According to PET-OMAD-S+D3(BJ) (machine-learned potential), BiS5SbSn2 (No. 8) has a volume of the conventional unit cell of 431.8 Å³ and a number of atoms in the cell of 18.
At the RPBE level, La4Ni3O10 (lanthanum nickel oxide) (No. 64) shows a volume of the conventional unit cell (Z = 4) of 871.1 Å³.
At the DFT (PBEsol) level, orthorhombic CrN (Pmmn) shows a volume of the conventional unit cell of 33.44 Å³ and a number of atoms in the cell of 4.
At the DFT (PBE) level, the Cu-Pd-Sn compound CuPdSn (No. 139) shows a volume of the conventional unit cell of 206.3 Å³ and a number of atoms in the cell of 12.
According to PET-MAD-S 1.6 (machine-learned potential), AcCs2LaSSe3 (No. 6) has a volume of the conventional unit cell (8 atoms) of 289.2 Å³ and a volume per atom of 36.15 Å³.
At the PET-OMAD-S (machine-learned potential) level, Mg3V2Se8 (magnesium vanadium selenide) (No. 166) shows a volume of the conventional unit cell (hexagonal axes, Z = 3) of 961.8 Å³.
According to PET-MAD-S 1.6 (machine-learned potential), Al2SnTe (I-42d) has a volume of the conventional unit cell of 483.0 Å³ and a number of atoms in the cell of 16.
At the r2SCAN meta-GGA level, Nb12Zn3Sn (Pmmm) shows a volume of the conventional unit cell of 279.7 Å³, a number of atoms in the cell of 16 and a volume per atom of 17.48 Å³.
According to DFT (PBE), AsKMg2O3Zn2 (No. 38) has a volume of the conventional unit cell of 314.1 Å³, a number of atoms in the cell of 18 and a volume per atom of 17.45 Å³.
According to r2SCAN+rVV10, HfMoNiSi2 (hafnium molybdenum nickel silicide) (No. 119) has a volume of the conventional unit cell of 148.7 Å³ and a number of atoms in the cell of 10.
At the DFT (PBEsol) level, Sc2InAlN4 (scandium indium aluminum nitride) (No. 65) shows a volume of the conventional unit cell of 173.1 Å³ and a number of atoms in the cell of 16.
According to PBE+D3, Al5AsGaN4P (No. 143) has a volume of the conventional unit cell (Z = 1) of 166.3 Å³ and a volume per atom of 13.86 Å³.